First-principles data

1. NpPaCs2S4 [#10]: r²SCAN+rVV10 plasma energy 1.10 eV, root-mean-square Fermi velocity 1.94 ×10⁵ m/s, λ × ρ0 82.4 ×10⁻¹⁶ Ω m², min. plasma freq. 0.14 eV, Drude plasma energy (maximum over directions) 1.52 eV, ρλ product along the best axis 44.7 ×10⁻¹⁶ Ω m²
2. Pd2MgSr2 [#43]: r2SCAN plasma energy 3.32 eV, root-mean-square Fermi velocity 5.32 ×10⁵ m/s, λ × ρ0 24.9 ×10⁻¹⁶ Ω m², min. plasma freq. 3.05 eV, Drude plasma energy (maximum over directions) 3.64 eV, ρλ product along the best axis 21.5 ×10⁻¹⁶ Ω m²
3. EuGe2O5 [#15]: r2SCAN plasma energy 1.43 eV, root-mean-square Fermi velocity 1.32 ×10⁵ m/s, λ × ρ0 93.5 ×10⁻¹⁶ Ω m², min. plasma freq. 1.34 eV, Drude plasma energy (maximum over directions) 1.50 eV, ρλ product along the best axis 87.4 ×10⁻¹⁶ Ω m²
4. Pd8LaP2 [#12]: r2SCAN plasma energy 3.27 eV, root-mean-square Fermi velocity 4.12 ×10⁵ m/s, λ × ρ0 20.2 ×10⁻¹⁶ Ω m², min. plasma freq. 2.90 eV, Drude plasma energy (maximum over directions) 3.64 eV, ρλ product along the best axis 16.9 ×10⁻¹⁶ Ω m²